Calculated properties

| formula | space group | method | result |
|---|---|---|---|
| GaMgPr | P-62m | DFT-r2SCAN | Vzz(Mg) -0.47 ×10²¹ V/m²; (Vxx − Vyy)/Vzz at the Mg site 0.43; Mg quadrupolar coupling constant CQ (absolute value) 2.25 MHz; maximum magnesium nuclear quadrupole resonance (NQR) frequency 0.653 MHz |
| Al2NiTeO6 | C2/c | r2SCAN+U | Vzz(Ni) 3.88 ×10²¹ V/m²; (Vxx − Vyy)/Vzz at the Ni site 0.01; Ni quadrupolar coupling constant CQ (absolute value) 15.2 MHz; maximum nickel nuclear quadrupole resonance (NQR) frequency 7.60 MHz; Vzz(Al) -1.76 ×10²¹ V/m²; (Vxx − Vyy)/Vzz at the Al site 0.91 |
| Tl2Rb3S4 | C2/c | r2SCAN+rVV10 | Vzz(Tl) -6.12 ×10²¹ V/m²; (Vxx − Vyy)/Vzz at the Tl site 1 |
| Cr3PdTe8 | R-3m | r2SCAN+rVV10 | Vzz(Pd) -0.17 ×10²¹ V/m²; (Vxx − Vyy)/Vzz at the Pd site 0.00; Pd quadrupolar coupling constant CQ (absolute value) 2.66 MHz; maximum palladium nuclear quadrupole resonance (NQR) frequency 0.799 MHz; Vzz(Cr) -0.45 ×10²¹ V/m²; (Vxx − Vyy)/Vzz at the Cr site 0.28 |